Simulation summary

Cs-Rb-Au-In compound Cs2Rb6AuIn11 (space group No. 167) by r²SCAN => unit cell volume (hexagonal axes) 4968 Å³, number of atoms in the cell 120, volume per atom 41.40 Å³